Calculated properties

Calculations on tetragonal CuO2Sn (P4mm) with r2SCAN+rVV10 (remark: doubtful: it relaxed to a cell whose proportions differ from the given one's by over 8%) yield a volume of the conventional unit cell (4 atoms) of 62.63 Å³.

Calculations on hexagonal CdLi2Si (P63/mmc) with r²SCAN yield a volume of the conventional unit cell of 142.4 Å³ and a number of formula units Z of 2.

With r²SCAN, we obtain for monoclinic InIrS (P21/c) a volume of the conventional unit cell (Z = 4) of 221.8 Å³ and a volume per atom of 18.48 Å³.

Calculations on In5PAs2Sb2 (Imm2) with GGA-PBEsol yield a volume of the conventional unit cell of 599.7 Å³, a number of atoms in the cell of 20 and a volume per atom of 29.99 Å³.